Calculated properties

formula; space group; case; method; remark; result
rhombohedral PbRuF₆ (lead ruthenium fluoride); #148; -; SevenNet-0 (machine-learned potential); without LO-TO splitting; highest-frequency Γ mode without LO–TO splitting 533 cm^-1
β-MoGe₂; #139; -; r2SCAN; -; "average second-order on-site IFC of Mo atoms 224 N/m; average second-order on-site IFC of Ge atoms 156 N/m"
hexagonal Nb₄InGeC₂; #187; -; r2SCAN; -; "R(450 nm) 49 %; R(550 nm) 48 %; R(633 nm) 47 %; R(650 nm) 47 %"
NaLiPo; P4/nmm; -; r2SCAN+rVV10; -; "main component V_zz of the EFG tensor at Na 0.106 ×10²¹ V/m²; Na quadrupolar asymmetry parameter η_Q 0.00; magnitude of C_Q(Na) 0.266 MHz; highest NQR transition frequency for Na 0.133 MHz; main component V_zz of the EFG tensor at Li -0.008 ×10²¹ V/m²; Li quadrupolar asymmetry parameter η_Q 0.00"
KNaZn3O4; Cm; +2.25% biaxial strain in the (001) plane; PBEsol; -; electron effective mass 0.25 m_e
orthorhombic Lu₇YO₁₂ (lutetium yttrium oxide); #24; at 600 kelvin; r2SCAN; -; "κ_L along a 5.6 W/m-K; lattice contribution to the b-axis thermal conductivity 5.8 W/m-K; c-axis lattice thermal conductivity 5.6 W/m-K"
MoPt2-type WPt₂; -; 8 GPa; r2SCAN; -; volume 15 A^3/atom
EuZrAs2; R-3m; -; r2SCAN; -; "arsenic 4p occupation number per atom 3.8; band center ε_4p − E_F of occupied As states -2.67 eV"
BaGdCuSe3; Cmcm; at 600 K; r2SCAN+rVV10; -; "median group velocity of heat-carrying phonons along the direction of lowest thermal conductivity 1.5 km/s; median lifetime of phonons carrying heat along the worst-conducting direction 9.2 ps"
cubic Sr₂YBiO₆ (strontium yttrium bismuth oxide); #201; -; r2SCAN; -; "Bader partial charge averaged over Sr sites 1.64 e; Bader partial charge averaged over Y sites 2.21 e; Bader partial charge averaged over Bi sites 2.62 e; Bader partial charge averaged over O sites -1.35 e"
monoclinic Mn-Ni-Cu compound MnNi₄Cu₃; #13; -; r2SCAN; -; calculated band gap 0.0 eV
Cs4FeO3; P-1; Au substituting for Fe, 1 in 4; HSE06; -; "calculated largest energy gap near the Fermi level 1.750 eV; calculated energy separation between the highest filled and lowest empty states 1.750 eV; total spin moment m_s of the cell 11 μB; maximum local spin moment 3.412 μB"